First-principles data

Calculations on CaP3 (space group P-1) with DFT (r2SCAN) yield an isochoric heat capacity (50 K) of 16.0 J/(mol K), an isochoric heat capacity (100 K) of 44.0 J/(mol K), an isochoric heat capacity (200 K) of 74.8 J/(mol K), an isochoric heat capacity (298 K) of 86.4 J/(mol K), an isochoric heat capacity (600 K) of 96.0 J/(mol K) and an isochoric heat capacity (1000 K) of 98.4 J/(mol K).

With DFT (r2SCAN), we obtain for SrGeTeO₆ (space group P312) an isochoric heat capacity (50 K) of 25.2 J/(mol K), an isochoric heat capacity (100 K) of 63.9 J/(mol K), an isochoric heat capacity (200 K) of 124.2 J/(mol K), an isochoric heat capacity (298 K) of 162.9 J/(mol K), an isochoric heat capacity (600 K) of 204.3 J/(mol K) and an isochoric heat capacity (1000 K) of 216.9 J/(mol K).

Calculations on Ag₂Cu₂O₃ (space group I4₁/amd) with DFT (r2SCAN) yield an isochoric heat capacity (50 K) of 44.1 J/(mol K), an isochoric heat capacity (100 K) of 78.4 J/(mol K), an isochoric heat capacity (200 K) of 121.8 J/(mol K), an isochoric heat capacity (298 K) of 144.2 J/(mol K), an isochoric heat capacity (600 K) of 165.9 J/(mol K) and an isochoric heat capacity (1000 K) of 171.5 J/(mol K).

Calculations on BaSn₂O₃ (space group C2) with DFT (r2SCAN) yield an isochoric heat capacity (50 K) of 43.8 J/(mol K), an isochoric heat capacity (100 K) of 76.2 J/(mol K), an isochoric heat capacity (200 K) of 112.2 J/(mol K), an isochoric heat capacity (298 K) of 128.4 J/(mol K), an isochoric heat capacity (600 K) of 143.4 J/(mol K) and an isochoric heat capacity (1000 K) of 147.6 J/(mol K).

Calculations on MgCdSe₂ (space group P4̄m2) with r2SCAN+rVV10 yield an isochoric heat capacity (50 K) of 36.0 J/(mol K), an isochoric heat capacity (100 K) of 65.2 J/(mol K), an isochoric heat capacity (200 K) of 87.6 J/(mol K), an isochoric heat capacity (298 K) of 94.0 J/(mol K), an isochoric heat capacity (600 K) of 98.4 J/(mol K) and an isochoric heat capacity (1000 K) of 99.2 J/(mol K).

With DFT (r2SCAN), we obtain for Lu₇YO₁₂ (space group I2₁2₁2₁) an isochoric heat capacity (50 K) of 72 J/(mol K), an isochoric heat capacity (100 K) of 176 J/(mol K), an isochoric heat capacity (200 K) of 328 J/(mol K), an isochoric heat capacity (298 K) of 402 J/(mol K), an isochoric heat capacity (600 K) of 470 J/(mol K) and an isochoric heat capacity (1000 K) of 488 J/(mol K).

With DFT (r2SCAN), we obtain for β-MgMoO₄ (space group C2/m) an isochoric heat capacity (50 K) of 18.6 J/(mol K), an isochoric heat capacity (100 K) of 47.4 J/(mol K), an isochoric heat capacity (200 K) of 88.2 J/(mol K), an isochoric heat capacity (298 K) of 109.2 J/(mol K), an isochoric heat capacity (600 K) of 135.0 J/(mol K) and an isochoric heat capacity (1000 K) of 144.0 J/(mol K). Experimentally, MgMoO4 (C2/m) has a heat capacity of 26.57 cal/(mol K) (298 K).

Calculations on Ba₂SiN₂ (space group Cmce) with DFT (r2SCAN) yield an isochoric heat capacity (50 K) of 37.0 J/(mol K), an isochoric heat capacity (100 K) of 68.5 J/(mol K), an isochoric heat capacity (200 K) of 94.5 J/(mol K), an isochoric heat capacity (298 K) of 106.0 J/(mol K), an isochoric heat capacity (600 K) of 118.5 J/(mol K) and an isochoric heat capacity (1000 K) of 122.5 J/(mol K).

Calculations on SrMg₃(CO₃)₄ (space group R32) with DFT (r2SCAN) yield an isochoric heat capacity (50 K) of 40 J/(mol K), an isochoric heat capacity (100 K) of 126 J/(mol K), an isochoric heat capacity (200 K) of 240 J/(mol K), an isochoric heat capacity (298 K) of 306 J/(mol K), an isochoric heat capacity (600 K) of 410 J/(mol K) and an isochoric heat capacity (1000 K) of 458 J/(mol K).

Calculations on BaCoRuO₆ (space group P312) with r2SCAN+U yield an isochoric heat capacity (50 K) of 32.4 J/(mol K), an isochoric heat capacity (100 K) of 68.4 J/(mol K), an isochoric heat capacity (200 K) of 129.6 J/(mol K), an isochoric heat capacity (298 K) of 166.5 J/(mol K), an isochoric heat capacity (600 K) of 206.1 J/(mol K) and an isochoric heat capacity (1000 K) of 217.8 J/(mol K).

Calculations on BaTiTeO₆ (space group P3̄1c) with DFT (r2SCAN) yield an isochoric heat capacity (50 K) of 34.2 J/(mol K), an isochoric heat capacity (100 K) of 72.0 J/(mol K), an isochoric heat capacity (200 K) of 131.4 J/(mol K), an isochoric heat capacity (298 K) of 167.4 J/(mol K), an isochoric heat capacity (600 K) of 206.1 J/(mol K) and an isochoric heat capacity (1000 K) of 217.8 J/(mol K).

With r2SCAN+rVV10, we obtain for chalcopyrite AgAlTe₂ an isochoric heat capacity (50 K) of 44.8 J/(mol K), an isochoric heat capacity (100 K) of 70.0 J/(mol K), an isochoric heat capacity (200 K) of 88.4 J/(mol K), an isochoric heat capacity (298 K) of 94.4 J/(mol K), an isochoric heat capacity (600 K) of 98.4 J/(mol K) and an isochoric heat capacity (1000 K) of 99.2 J/(mol K).

Calculations on NpI₃ (space group Cmcm) with r2SCAN+rVV10 yield an isochoric heat capacity (50 K) of 63.6 J/(mol K), an isochoric heat capacity (100 K) of 88.0 J/(mol K), an isochoric heat capacity (200 K) of 96.4 J/(mol K), an isochoric heat capacity (298 K) of 98.4 J/(mol K), an isochoric heat capacity (600 K) of 99.6 J/(mol K) and an isochoric heat capacity (1000 K) of 99.6 J/(mol K).

With r2SCAN+rVV10, we obtain for Ge4Te3Se (space group R3m) an isochoric heat capacity (50 K) of 100.0 J/(mol K), an isochoric heat capacity (100 K) of 161.6 J/(mol K), an isochoric heat capacity (200 K) of 188.8 J/(mol K), an isochoric heat capacity (298 K) of 194.4 J/(mol K), an isochoric heat capacity (600 K) of 198.4 J/(mol K) and an isochoric heat capacity (1000 K) of 199.2 J/(mol K).

Calculations on TiTa3C4 (space group Pm-3m) with DFT (r2SCAN) yield an isochoric heat capacity (50 K) of 25.6 J/(mol K), an isochoric heat capacity (100 K) of 64.0 J/(mol K), an isochoric heat capacity (200 K) of 112.8 J/(mol K), an isochoric heat capacity (298 K) of 144.8 J/(mol K), an isochoric heat capacity (600 K) of 182.4 J/(mol K) and an isochoric heat capacity (1000 K) of 192.8 J/(mol K).

Calculations on MgAl2SiN4 (space group I-42m) with DFT (r2SCAN) yield an isochoric heat capacity (50 K) of 3.2 J/(mol K), an isochoric heat capacity (100 K) of 23.2 J/(mol K), an isochoric heat capacity (200 K) of 77.6 J/(mol K), an isochoric heat capacity (298 K) of 119.2 J/(mol K), an isochoric heat capacity (600 K) of 172.0 J/(mol K) and an isochoric heat capacity (1000 K) of 188.8 J/(mol K).